We ran DFT (r2SCAN) on Mg6AlBi [Amm2] and found that its C44 is 18.2 GPa, its C55 is 10.5 GPa and its C66 is 13.5 GPa. When monoclinic CuBr2·4H2O [P21/c, monoclinic] is calculated with r2SCAN+rVV10, the C44 is 14.3 GPa, the C55 is 10.5 GPa, the C66 is 9.3 GPa, the C15 is -5.2 GPa, the C25 is -2.9 GPa and the C35 is 0.0 GPa. When tetragonal FeInPt6 [P4/mmm, tetragonal] is calculated with DFT (r2SCAN), the C11 is 307 GPa, the C12 is 200 GPa, the C13 is 192 GPa, the C33 is 308 GPa, the C44 is 89.7 GPa and the C66 is 100 GPa. When Ba2Mn2P2N [C2/m] is calculated with DFT (r2SCAN), the C11 is 133 GPa, the C12 is 18.2 GPa, the C13 is 25.8 GPa, the C22 is 101 GPa, the C23 is 43.9 GPa and the C33 is 87.6 GPa. When Ca2CuGe [P21/m] is calculated with DFT (r2SCAN), the C11 is 65.0 GPa, the C12 is 23.9 GPa, the C13 is 24.0 GPa, the C22 is 115 GPa, the C23 is 24.7 GPa and the C33 is 63.7 GPa. We ran r2SCAN+U on orthorhombic LiMnO4P [Pnma, orthorhombic] and found that its C44 is 37.4 GPa, its C55 is 47.6 GPa and its C66 is 45.0 GPa. We ran r2SCAN+U on monoclinic AgMo2O13P3 [P21/c, monoclinic] and found that its C44 is 38.6 GPa, its C55 is 30.6 GPa, its C66 is 21.8 GPa, its C15 is 12.3 GPa, its C25 is 4.3 GPa and its C35 is 9.4 GPa. When triclinic Cu3Mn2O8 [P-1, triclinic] is calculated with r2SCAN+U, the C45 is -6.3 GPa, the C46 is 1.1 GPa and the C56 is -12.2 GPa. We ran r2SCAN+U and HSE06 on tetragonal GeO6SnV [P42nm, tetragonal] and found that its C11 is 318 GPa, its C12 is 195 GPa, its C13 is 170 GPa, its C33 is 487 GPa, its C44 is 130 GPa and its C66 is 235 GPa. When monoclinic B2CoFe [P21/m, monoclinic] is calculated with DFT (r2SCAN), the C11 is 450 GPa, the C12 is 186 GPa, the C13 is 167 GPa, the C22 is 494 GPa, the C23 is 205 GPa and the C33 is 397 GPa. We ran DFT (r2SCAN) on Na2CdPb [F-43m] and found that its C11 is 39.6 GPa, its C12 is 22.4 GPa and its C44 is 23.6 GPa. We ran DFT (r2SCAN) on tetragonal AsGe2La5 [I4/mcm, tetragonal] and found that its C11 is 90.4 GPa, its C12 is 22.9 GPa, its C13 is 30.6 GPa, its C33 is 58.6 GPa, its C44 is 27.9 GPa and its C66 is 25.0 GPa.